CaPtPb2O6 (calcium platinum lead oxide) in Cmmm, +3% [100] uniaxial strain; HSE06 (remark: doubtful: the average over energy may be far from the value at the Fermi level itself, and can even change the other way); density of states within about 0.2 eV of the Fermi level 0.071 states/eV per atom
In2AsSb in P4/nmm; SCAN; density of states within about 0.2 eV of the Fermi level 0.375 states/eV per atom
intermetallic YbZnSn, (11-20)-oriented slab, t ≈ 9 Å, outermost Sn atoms replaced with Pb; HSE06; density of states within about 0.2 eV of the Fermi level 0.238 states/eV per atom
BaRu2O6 in P-31m, on the lattice of CaRu2O6; PBEsol; density of states within about 0.2 eV of the Fermi level 0.531 states/eV per atom
Rh2CuAl3 in P4/mmm; vdW-DF3-opt1; density of states within about 0.2 eV of the Fermi level 0.233 states/eV per atom
HfTaCoSi2 (hafnium tantalum cobalt silicide) in I-4m2; BEEF-vdW; density of states within about 0.2 eV of the Fermi level 0.875 states/eV per atom; spin polarisation near the Fermi level -12.24 %; largest spin moment on one atom 1.030 μB; magnetocrystalline anisotropy (positive for an easy axis) 0.026 meV/atom; magnetocrystalline anisotropy per volume (positive for an easy axis) 0.265 MJ/m³; orbital moment of the most magnetic element 0.031 μB
Ta3Cr in P4/mmm, (110) surface, 8.9 Å film; PBEsol; density of states within about 0.2 eV of the Fermi level 1.056 states/eV per atom
TiVGe (titanium vanadium germanide) in P4/nmm; r2SCAN; density of states within about 0.2 eV of the Fermi level 0.527 states/eV per atom; Drude plasma energy (mean over directions) 3.845 eV; Drude plasma energy (in the basal plane) 4.248 eV; Drude plasma energy (along c) 2.874 eV; resistivity times mean free path, ρλ (mean over directions) 13.56 10⁻¹⁶ Ω m²; resistivity times mean free path, ρλ (in the basal plane) 11.75 10⁻¹⁶ Ω m²